[PBE+U] Cs₂F₁₂Mn₃Si (space group R3̄m) (remark: another spin order may be lower): magnetic moment = 5.00 μB per formula unit
[WC] Br₃CsNi (space group P6₃/mmc) (remark: other calculations of this phase find no net moment): total magnetic moment per formula unit = 2.0 μB
[DFT (r2SCAN)] In₂Ir₃Zr₂ (space group R3̄m): magnetic moment per formula unit = 0.00 μB
[PBE+U] CdCoFeO₂₄P₆Sb₂ (space group R3) (remark: another spin order may be lower): magnetic moment = 9.00 μB per formula unit
[r²SCAN+rVV10] anti-Th3P4-type La₄Sb₃: total spin moment = 0.00 μB per formula unit
[DFT (r2SCAN)] IIrKO₆ (space group P312): magnetic moment = 1.00 μB/formula unit
[DFT (r2SCAN)] C₃Ca₂₀O₄₂Si₈ (space group P1): magnetic moment = 0.00 μB per formula unit
[HSEsol] Br₃Cl₉K₄Sb₂ (space group P1̄): magnetic moment per formula unit = 0.00 μB
[hybrid DFT (HSE06)] FeNPtTi₂ (space group Cmmm) (remark: another spin order may be lower): net magnetic moment = 2.35 μB/formula unit
[DFT (r2SCAN)] Zn3(AsO4)2 (space group P21/c): magnetic moment = 0.00 μB per formula unit
[DFT (r2SCAN)] Ni₂Si (space group I4/mmm): total spin moment = 0.00 μB/formula unit
[DFT (r2SCAN)] AlFePu (space group C2/m): total spin moment = 3.46 μB/formula unit
[DFT-PBEsol] Co₂PtRh (space group Cmmm) (remark: another spin order may be lower): total magnetic moment = 4.96 μB/formula unit
[DFT-PBE] NbO₈VW₂ (space group Cmm2) (remark: another spin order may be lower): total spin moment = 1.50 μB/formula unit
[DFT (r2SCAN)] Pt₂SSe (space group P4̄m2): net magnetic moment = 0.00 μB per formula unit
[DFT (r2SCAN)] Ta₃Tc (space group P4/mmm): net moment per formula unit = 0.00 μB